DFT results

Compound	Space group	Theory	Result
SnGeS3	R-3	LDA	unit cell volume (hexagonal axes, Z = 6) 631.5 Å³
YIrAl	P-62m	PET-OMat-S (machine-learned potential)	unit cell volume 173.4 Å³; number of atoms in the cell 9
SrAg2Al3	P6/mmm	PET-MAD-S 1.6 (machine-learned potential)	unit cell volume (6 atoms) 122.2 Å³
Y4Rh3	R-3m	PBEsol	unit cell volume (hexagonal axes) 458.9 Å³; number of formula units Z 3; volume per atom 21.85 Å³
Hg4SeTe3	I-42m	HSE06	unit cell volume 542.4 Å³; number of formula units Z 2
Hf2WTaO8	Cmmm	LDA	unit cell volume 281.6 Å³; number of atoms in the cell 24; volume per atom 11.73 Å³
LiMgMnIn14As16	Fmm2	r2SCAN+rVV10	unit cell volume 3572 Å³; number of atoms in the cell 132
rocksalt TiO	-	r2SCAN	unit cell volume 79.12 Å³; number of atoms in the cell 8; volume per atom 9.890 Å³
SrSiF	C2/m	PET-MAD-S 1.6+D3(BJ) (machine-learned potential)	unit cell volume (Z = 4) 236.4 Å³
Si4GeSn3	Cmm2	PET-MAD-S 1.6 (machine-learned potential)	unit cell volume (16 atoms) 409.1 Å³
Cd3ZnSe2Te2	P3m1	PET-OMat-S (machine-learned potential)	unit cell volume (8 atoms) 251.0 Å³; volume per atom 31.38 Å³
CsLiBr2	P4/nmm	PBE	unit cell volume 277.3 Å³; number of formula units Z 2